* BiSb<sub>2</sub>Ti<sub>8</sub> (C2/m): DFT (r2SCAN) mean Bader charge (Ti) 0.59 e, mean Bader charge (Bi) -1.47 e, mean Bader charge (Sb) -1.64 e
* CuC<sub>3</sub>H<sub>6</sub>S<sub>3</sub>I (P-1): r2SCAN+rVV10 mean Bader charge (Cu) 0.42 e, mean Bader charge (C) -0.34 e, mean Bader charge (H) 0.08 e, mean Bader charge (S) 0.19 e, mean Bader charge (I) -0.44 e
* Ca<sub>2</sub>PPt<sub>6</sub> (C2/m): DFT (r2SCAN) mean Bader charge (Ca) 1.41 e, mean Bader charge (Pt) -0.51 e, mean Bader charge (P) 0.26 e
* AsCl<sub>12</sub>Pu<sub>7</sub> (R-3): r2SCAN+U mean Bader charge (Pu) 1.59 e, mean Bader charge (As) -1.74 e, mean Bader charge (Cl) -0.78 e
* Sn<sub>3</sub>Y (Cmcm): DFT (r2SCAN) mean Bader charge (Y) 1.55 e, mean Bader charge (Sn) -0.52 e
* Ca<sub>3</sub>Cu<sub>2</sub>Si<sub>4</sub>Zn<sub>2</sub> (Immm): DFT (r2SCAN) mean Bader charge (Ca) 1.40 e, mean Bader charge (Cu) -0.60 e, mean Bader charge (Zn) 0.06 e, mean Bader charge (Si) -0.78 e
* C<sub>3</sub>H<sub>8</sub>Cl<sub>4</sub>N<sub>2</sub>O<sub>2</sub>W (P2<sub>1</sub>/c): r2SCAN+rVV10 mean Bader charge (N) -1.28 e, mean Bader charge (H) 0.16 e, mean Bader charge (W) 2.73 e, mean Bader charge (C) 0.90 e, mean Bader charge (O) -1.04 e, mean Bader charge (Cl) -0.52 e
* B<sub>2</sub>Li<sub>2</sub>S<sub>5</sub> (Cmcm): DFT (r2SCAN) mean Bader charge (Li) 0.90 e, mean Bader charge (B) 1.79 e, mean Bader charge (S) -1.08 e
* As<sub>3</sub>PTe<sub>3</sub>Y<sub>8</sub> (R-3m): r2SCAN+rVV10 mean Bader charge (Y) 1.62 e, mean Bader charge (As) -2.09 e, mean Bader charge (P) -2.07 e, mean Bader charge (Te) -1.54 e
* Cu<sub>2</sub>Pt<sub>8</sub>Sb (C2/m): DFT (r2SCAN) mean Bader charge (Pt) -0.24 e, mean Bader charge (Cu) 0.44 e, mean Bader charge (Sb) 1.07 e
* BiSbTe (Pnma): r2SCAN+rVV10 mean Bader charge (Bi) 0.56 e, mean Bader charge (Sb) -0.04 e, mean Bader charge (Te) -0.52 e
* InO<sub>4</sub>Rb<sub>2</sub>Tl (P2/m): DFT (r2SCAN) mean Bader charge (Rb) 0.83 e, mean Bader charge (Tl) 1.50 e, mean Bader charge (In) 1.87 e, mean Bader charge (O) -1.25 e
* F<sub>5</sub>Rb<sub>2</sub>Sc (C2/m): DFT (r2SCAN) mean Bader charge (Rb) 0.91 e, mean Bader charge (Sc) 2.23 e, mean Bader charge (F) -0.81 e
* Sc4NiAl12 (Im-3m): DFT (r2SCAN) mean Bader charge (Sc) 1.33 e, mean Bader charge (Ni) -3.37 e, mean Bader charge (Al) -0.16 e
* F<sub>6</sub>GaLiSi (P312): DFT (r2SCAN) mean Bader charge (Li) 0.92 e, mean Bader charge (Ga) 0.96 e, mean Bader charge (Si) 3.41 e, mean Bader charge (F) -0.88 e
* MgMnWO6 (P42nm): r2SCAN+U mean Bader charge (Mg) 1.77 e, mean Bader charge (Mn) 2.07 e, mean Bader charge (W) 3.24 e, mean Bader charge (O) -1.18 e
* Ba<sub>3</sub>Pd<sub>4</sub>Sn<sub>2</sub> (C2/m): DFT (r2SCAN) mean Bader charge (Ba) 1.22 e, mean Bader charge (Pd) -0.81 e, mean Bader charge (Sn) -0.21 e
* InPt<sub>2</sub>Sr<sub>8</sub> (C2/m): DFT (r2SCAN) mean Bader charge (Sr) 1.04 e, mean Bader charge (Pt) -2.86 e, mean Bader charge (In) -2.62 e
* Ca<sub>3</sub>Ga<sub>2</sub>Ge<sub>2</sub> (Immm): DFT (r2SCAN) mean Bader charge (Ca) 1.37 e, mean Bader charge (Ga) -0.57 e, mean Bader charge (Ge) -1.48 e
* Cl<sub>4</sub>CsMnNa (P2<sub>1</sub>/m): r2SCAN+U+rVV10 mean Bader charge (Cs) 0.88 e, mean Bader charge (Na) 0.89 e, mean Bader charge (Mn) 1.38 e, mean Bader charge (Cl) -0.79 e
* CoPt5 (C2/m): DFT (r2SCAN) mean Bader charge (Co) 0.71 e, mean Bader charge (Pt) -0.14 e
* K3GeF7 (P4/mbm): DFT (r2SCAN) mean Bader charge (K) 0.91 e, mean Bader charge (Ge) 2.79 e, mean Bader charge (F) -0.79 e
* CoSi<sub>2</sub>U (Cmcm): DFT (r2SCAN) mean Bader charge (U) 1.50 e, mean Bader charge (Co) -0.95 e, mean Bader charge (Si) -0.28 e
* HPRb<sub>2</sub>Zn (P2<sub>1</sub>/m): r2SCAN+rVV10 mean Bader charge (Rb) 0.75 e, mean Bader charge (Zn) 0.43 e, mean Bader charge (P) -1.36 e, mean Bader charge (H) -0.58 e